First-principles data

Calculations on In₄Pt₅Th₂ in R3m, No. 160 with DFT-r2SCAN yield a volume of the conventional unit cell (hexagonal axes) of 719.4 Å³, a number of formula units Z of 3 and a volume per atom of 21.80 Å³.

With PET-OMAD-S (machine-learned potential), we obtain for LiPt₃Sb₄Sr₂ in P4̄m2, No. 115 a volume of the conventional unit cell of 229.6 Å³ and a number of formula units Z of 1.

Calculations on K₃MoS₄ in I4̄3m, No. 217 with DFT-r2SCAN yield a volume of the conventional unit cell of 455.7 Å³ and a number of formula units Z of 2.

Calculations on BGa₂In₃N₆ in Amm2, No. 38 with DFT-PBEsol yield a volume of the conventional unit cell of 261.9 Å³ and a number of formula units Z of 2.

Calculations on wurtzite beryllium selenide in P6₃mc, No. 186 with GFN1-xTB (tight binding) yield a volume of the conventional unit cell (Z = 2) of 68.15 Å³.

With DFT-r2SCAN, we obtain for Ba2HfPtO6 in Fm-3m a volume of the conventional unit cell of 547.6 Å³, a number of atoms in the cell of 40 and a volume per atom of 13.69 Å³.

With r2SCAN+D3(BJ)-ATM, we obtain for Ga₄ScTa₂ in I4/mmm, No. 139 a volume of the conventional unit cell of 237.0 Å³, a number of formula units Z of 2 and a volume per atom of 16.93 Å³.

With DFT (LDA), we obtain for Al₃Ga₃P₂Sb₄ in P3m1, No. 156 a volume of the conventional unit cell (12 atoms) of 304.2 Å³.

With r2SCAN+U, we obtain for tetragonal spinel copper chromite a volume of the conventional unit cell (28 atoms) of 285.3 Å³.

With DFT-PBEsol, we obtain for AlCuGa₂La in Fmm2, No. 42 a volume of the conventional unit cell of 375.4 Å³, a number of formula units Z of 4 and a volume per atom of 18.77 Å³.

Calculations on Au₅Ba in P6/mmm, No. 191 with DFT-r2SCAN yield a volume of the conventional unit cell of 133.6 Å³ and a number of formula units Z of 1.

With DFT (LDA), we obtain for In₂PSb in P3m1, No. 156 a volume of the conventional unit cell of 116.3 Å³ and a number of atoms in the cell of 4.

Calculations on Ag₃BaIn in I4mm, No. 107 with DFT-PBEsol yield a volume of the conventional unit cell of 251.5 Å³ and a number of formula units Z of 2.

Calculations on Ca₂OS in Pmmn, No. 59 with DFT-HSE06 yield a volume of the conventional unit cell (Z = 2) of 153.6 Å³.

With r2SCAN+D3(BJ), we obtain for HfSe₄Ti in P2/m, No. 10 a volume of the conventional unit cell of 141.3 Å³ and a number of formula units Z of 1.

Calculations on SSe₇Ti₂Zr₂ in Cm, No. 8 with r2SCAN+D3(BJ) yield a volume of the conventional unit cell of 560.5 Å³ and a number of formula units Z of 2.

Calculations on β-tin nitride with PET-MAD-S 1.6 (machine-learned potential) yield a volume of the conventional unit cell (14 atoms) of 234.5 Å³.

With PET-MAD-S 1.6 (machine-learned potential), we obtain for N₃Nb₂V in C2/m, No. 12 a volume of the conventional unit cell (Z = 4) of 242.6 Å³.

Calculations on F₈HgLu₂ in Cm, No. 8 with DFT-HSE06 yield a volume of the conventional unit cell of 281.4 Å³ and a number of atoms in the cell of 22.

With DFT-PBEsol, we obtain for WTi2Al in P42/mmc a volume of the conventional unit cell of 125.1 Å³, a number of formula units Z of 2 and a volume per atom of 15.64 Å³.

Calculations on NbZr₂ in P6/mmm, No. 191 with SevenNet-0 (machine-learned potential) yield a volume of the conventional unit cell of 63.58 Å³ and a number of atoms in the cell of 3.

Calculations on AlNiRh₂ in P4/mmm, No. 123 with N12 yield a volume of the conventional unit cell of 50.37 Å³, a number of formula units Z of 1 and a volume per atom of 12.59 Å³.

Calculations on GeMn₂Ni₃ in R3̄m, No. 166 with DFT-r2SCAN yield a volume of the conventional unit cell (hexagonal axes) of 225.5 Å³ and a number of formula units Z of 3.

With DFT-r2SCAN, we obtain for TiB in Pnma a volume of the conventional unit cell (Z = 4) of 85.20 Å³ and a volume per atom of 10.65 Å³.